When VCrB4 (space group Pmma, orthorhombic) (fixed VWB4 cell) is calculated with PBEsol+DMFT, the electronic specific heat coefficient is 33.810 mJ/(mol K²). When WRuIrRh (space group Pmmm, orthorhombic) is calculated with PBEsol+DMFT, the electronic specific heat coefficient is 4.400 mJ/(mol K²). We ran PBEsol+DMFT on B19 TiAu (space group Pmma) (-3% biaxial strain in the (100) plane, other dimensions held) and found that its electronic specific heat coefficient is 13.412 mJ/(mol K²). When GdRhGa (space group C2/m, monoclinic) is calculated with PBEsol+DMFT, the electronic specific heat coefficient is 3.954 mJ/(mol K²). When FeSN (space group Pmn21, orthorhombic) is calculated with PBEsol+DMFT, the electronic specific heat coefficient is 44.13 mJ/(mol K²). When MoPt5 (space group P-62m, hexagonal) is calculated with PBEsol+DMFT, the electronic specific heat coefficient is 18.126 mJ/(mol K²). We ran PBEsol+DMFT on manganese metal (Mn) (space group Pm-3n, cubic) and found that its electronic specific heat coefficient is 8.875 mJ/(mol K²). In the lab, Mn (cubic) shows a Sommerfeld coefficient of 14 mJ/(mol K²). When Ti3S3Se2Te (space group R3) (at 0.5 GPa) is calculated with PBEsol+DMFT, the electronic specific heat coefficient is 6.012 mJ/(mol K²).